According to r2SCAN, Th3NiPt2 (Cmcm) has a conventional cell volume of 570.5 Å³, a number of formula units Z of 4 and a volume per atom of 23.77 Å³.

At the r²SCAN+rVV10 level, SrSnSe2 (P21/c) shows a unit-cell volume (16 atoms) of 471.2 Å³.

According to PET-OMat-S (machine-learned potential), HgMg3Te4 (Pmm2) has a unit-cell volume of 280.8 Å³ and a number of formula units Z of 1.

At the HSE06 level, La6Mg5Be7P6N24 (P1) shows a volume of the unit cell (48 atoms) of 539.0 Å³.

According to GFN1-xTB (tight binding), Al5P4As (I-4m2) has a conventional cell volume of 429.5 Å³, a number of formula units Z of 2 and a volume per atom of 21.48 Å³.

According to MS2, CuSn2 (Fm-3m) has a unit cell volume (12 atoms) of 256.9 Å³.

According to SCAN+rVV10, Hf<sub>2</sub>ZrTiS<sub>4</sub>Se<sub>4</sub> (P1) has a unit cell volume (12 atoms) of 277.0 Å³ and a volume per atom of 23.08 Å³.

At the HSE06 level, UAu<sub>2</sub>Si<sub>2</sub> (P4/nmm) (remark: not the ground state) shows a cell volume V (Z = 2) of 190.6 Å³ and a volume per atom of 19.06 Å³.

According to PET-OMat-S (machine-learned potential), InGaAl2P2Sb2 (P2, no. 3) has a cell volume V of 212.6 Å³ and a number of formula units Z of 1.

At the HSE06 level, Hf<sub>6</sub>PtAl<sub>2</sub> (P-62m) shows a unit cell volume of 182.7 Å³ and a number of atoms in the cell of 9.

At the PBEsol level, BaNiPb<sub>2</sub> (Cmcm) shows a volume of the unit cell (Z = 4) of 437.6 Å³.

At the r2SCAN level, NbMoSn<sub>2</sub> (P2/c) shows a cell volume V (Z = 20) of 2042 Å³.

At the r2SCAN level, Cr<sub>2</sub>OsO<sub>6</sub> (P4<sub>2</sub>/mnm) shows a cell volume of 181.3 Å³ and a number of formula units Z of 2.

At the PBE level, GaAl4As5 (R3m) shows a unit-cell volume (hexagonal axes, 30 atoms) of 710.3 Å³ and a volume per atom of 23.68 Å³.

According to HISS, ordered In<sub>0.75</sub>Al<sub>0.25</sub>Sb (R3m) has a volume of the unit cell (hexagonal axes, 24 atoms) of 791.1 Å³.

At the r2SCAN level, ZrNb<sub>3</sub>C<sub>4</sub> (R-3m) shows a cell volume V (hexagonal axes) of 283.3 Å³ and a number of atoms in the cell of 24.

According to SevenNet-0 (machine-learned potential), cubic boron arsenide (F-43m) has a unit cell volume (8 atoms) of 111.7 Å³.

At the r2SCAN level, RbYSeTe (R3m) shows a conventional cell volume (hexagonal axes, 12 atoms) of 408.4 Å³.

According to r2SCAN, Sr4La2Bi2Zn3NiTa4O24 (P-1) has a conventional cell volume (Z = 1) of 512.4 Å³.

At the PET-MAD-S 1.6 (machine-learned potential) level, In<sub>4</sub>Ga<sub>2</sub>ScAlN<sub>8</sub> (C2) shows a cell volume of 435.9 Å³ and a number of formula units Z of 2.

At the r2SCAN level, Gd6Ga2CO (Fm-3m) shows a unit cell volume of 902.5 Å³ and a number of formula units Z of 4.

According to r2SCAN, LiGeBO4 (I-4) has a unit cell volume (Z = 2) of 139.7 Å³ and a volume per atom of 9.980 Å³.

At the PBEsol level, Ru4Co2MnNi (Amm2) shows a cell volume V of 188.4 Å³ and a number of formula units Z of 2.

At the PET-OMat-S (machine-learned potential) level, InAlPAs (P3m1) shows a cell volume (4 atoms) of 99.64 Å³.